Calculated properties

SrRb2P2O6 [C2/m, No. 12] was studied in r²SCAN, where its field gradient Vzz (Rb) equals 3.55 ×10²¹ V/m², its field gradient's asymmetry (Rb) equals 0.12, its quadrupole coupling size (Rb) equals 11.5 MHz, its highest NQR line (Rb) equals 5.74 MHz, its field gradient Vzz (Sr) equals 1.58 ×10²¹ V/m² and its field gradient's asymmetry (Sr) equals 0.72. Al3Ru9B8 [P-62m, No. 189] was studied in r²SCAN, where its field gradient Vzz (Al) equals -2.18 ×10²¹ V/m², its field gradient's asymmetry (Al) equals 0.29, its quadrupole coupling size (Al) equals 7.73 MHz and its highest NQR line (Al) equals 2.28 MHz. Within r2SCAN+rVV10, SiTeCl [C2/m, No. 12] is found to have a field gradient Vzz (Si) of -3.30 ×10²¹ V/m², a field gradient's asymmetry (Si) of 0.47, a field gradient Vzz (Te) of -59.3 ×10²¹ V/m², a field gradient's asymmetry (Te) of 0.45, a field gradient Vzz (Cl) of 19.8 ×10²¹ V/m² and a field gradient's asymmetry (Cl) of 0.00. Within r2SCAN+rVV10, Bi2AuK4Cs [P63/mmc, No. 194] is found to have a field gradient Vzz (Cs) of 3.96 ×10²¹ V/m², a field gradient's asymmetry (Cs) of 0.00, a quadrupole coupling size (Cs) of 0.328 MHz, a highest NQR line (Cs) of 0.070 MHz, a field gradient Vzz (Bi) of 36.6 ×10²¹ V/m² and a field gradient's asymmetry (Bi) of 0.00. Within r²SCAN, GaPdO2 [R-3m, No. 166] is found to have a field gradient Vzz (Ga) of 2.51 ×10²¹ V/m², a field gradient's asymmetry (Ga) of 0.00, a quadrupole coupling size (Ga) of 10.4 MHz, a highest NQR line (Ga) of 5.19 MHz, a field gradient Vzz (O) of 4.69 ×10²¹ V/m² and a field gradient's asymmetry (O) of 0.00. Within r²SCAN, ZrMn6GaGe5 [P-6m2] is found to have a field gradient Vzz (Zr) of -1.13 ×10²¹ V/m², a field gradient's asymmetry (Zr) of 0.00, a quadrupole coupling size (Zr) of 4.81 MHz, a highest NQR line (Zr) of 1.44 MHz, a field gradient Vzz (Mn) of -5.34 ×10²¹ V/m² and a field gradient's asymmetry (Mn) of 0.55. Within r2SCAN+U, KVS2O8 [R-3, No. 148] is found to have a field gradient Vzz (K) of 2.19 ×10²¹ V/m², a field gradient's asymmetry (K) of 0.00, a quadrupole coupling size (K) of 3.20 MHz, a highest NQR line (K) of 1.60 MHz, a field gradient Vzz (V) of 7.45 ×10²¹ V/m² and a field gradient's asymmetry (V) of 0.00. Within r2SCAN+rVV10, UAgLiTe3 [Cmcm, No. 63] is found to have a field gradient Vzz (Li) of 0.092 ×10²¹ V/m², a field gradient's asymmetry (Li) of 0.09, a quadrupole coupling size (Li) of 0.089 MHz, a highest NQR line (Li) of 0.044 MHz, a field gradient Vzz (Ag) of 0.26 ×10²¹ V/m² and a field gradient's asymmetry (Ag) of 0.86. CuAl5Se8 [C2] was studied in r²SCAN, where its field gradient Vzz (Cu) equals 0.66 ×10²¹ V/m², its field gradient's asymmetry (Cu) equals 0.77, its quadrupole coupling size (Cu) equals 3.52 MHz and its highest NQR line (Cu) equals 1.92 MHz. Sr2MgB2O6 [R-3m, No. 166] was studied in r²SCAN, where its field gradient Vzz (Sr) equals 9.32 ×10²¹ V/m², its field gradient's asymmetry (Sr) equals 0.00, its quadrupole coupling size (Sr) equals 68.8 MHz, its highest NQR line (Sr) equals 11.5 MHz, its field gradient Vzz (Mg) equals -0.21 ×10²¹ V/m² and its field gradient's asymmetry (Mg) equals 0.00. ZnPt2Sc2 [Immm, No. 71] was studied in r²SCAN, where its field gradient Vzz (Sc) equals -2.03 ×10²¹ V/m², its field gradient's asymmetry (Sc) equals 0.17, its quadrupole coupling size (Sc) equals 10.8 MHz, its highest NQR line (Sc) equals 2.30 MHz, its field gradient Vzz (Zn) equals 11.1 ×10²¹ V/m² and its field gradient's asymmetry (Zn) equals 0.60. Within r²SCAN, Ga2CuMg3Y3 [P-62m, No. 189] is found to have a field gradient Vzz (Cu) of 0.64 ×10²¹ V/m², a field gradient's asymmetry (Cu) of 0.00, a quadrupole coupling size (Cu) of 3.41 MHz, a highest NQR line (Cu) of 1.71 MHz, a field gradient Vzz (Ga) of -4.39 ×10²¹ V/m² and a field gradient's asymmetry (Ga) of 0.00.